Computed values

Within MACE-MPA-0 (machine-learned potential), Zr3HfCN3 [I4mm] is found to have a cell volume V of 195.9 Å³ and a number of atoms in the cell of 16.